a dielectric-dependent hybrid + spin-orbit coupling run on BaSn0.5Ti0.5O3/KTaO3 heterojunction (substrate: GdScO3(001)) (remark: this method failed a lab check: barrier for electrons) finished: E_c(second layer) - E_c(first layer) = -1.24 eV
a dielectric-dependent hybrid + spin-orbit coupling run on β-AlGaO3/β-Al0.5In0.5GaO3 on β-Ga2O3(001) finished: E_c(second layer) - E_c(first layer) = -0.924 eV, computed energy gap of the first layer = 6.044 eV, computed energy gap of the second layer = 4.815 eV